When Ti$_{4}$C$_{3}$N in Pm-3m is calculated with r²SCAN, the critical temperature T$_{c}$ (Coulomb pseudopotential μ* = 0.10) is 0.98 K and the critical temperature T$_{c}$ (Coulomb pseudopotential μ* = 0.16) is 0.00 K. When Ta2GaC MAX phase in P63/mmc is calculated with PBEsol with spin–orbit coupling, the critical temperature T$_{c}$ (Coulomb pseudopotential μ* = 0.10) is 0.98 K and the critical temperature T$_{c}$ (Coulomb pseudopotential μ* = 0.16) is 0.18 K. We ran r²SCAN on CaBe2Ge2-type Ni$_{2}$LaAs$_{2}$ and found that its critical temperature T$_{c}$ (Coulomb pseudopotential μ* = 0.10) is 5.0 K and its critical temperature T$_{c}$ (Coulomb pseudopotential μ* = 0.16) is 3.4 K. When Ti$_{3}$Se in Cmcm is calculated with r²SCAN, the critical temperature T$_{c}$ (Coulomb pseudopotential μ* = 0.10) is 1.8 K and the critical temperature T$_{c}$ (Coulomb pseudopotential μ* = 0.16) is 0.41 K. We ran r²SCAN on CuNiSb$_{2}$ in P-3m1 and found that its critical temperature T$_{c}$ (Coulomb pseudopotential μ* = 0.10) is 0.00 K and its critical temperature T$_{c}$ (Coulomb pseudopotential μ* = 0.16) is 0.00 K. We ran r²SCAN on φ-AgIn2 in I4/mcm and found that its critical temperature T$_{c}$ (Coulomb pseudopotential μ* = 0.10) is 3.6 K and its critical temperature T$_{c}$ (Coulomb pseudopotential μ* = 0.16) is 2.1 K. When Ni$_{3}$La$_{2}$Si$_{2}$ in P2$_{1}$/c is calculated with GGA-PBEsol, the critical temperature T$_{c}$ (Coulomb pseudopotential μ* = 0.10) is 1.3 K and the critical temperature T$_{c}$ (Coulomb pseudopotential μ* = 0.16) is 0.36 K. We ran r²SCAN on ScNi3Ga2 in P63/mmc and found that its critical temperature T$_{c}$ (Coulomb pseudopotential μ* = 0.10) is 0.00 K and its critical temperature T$_{c}$ (Coulomb pseudopotential μ* = 0.16) is 0.00 K.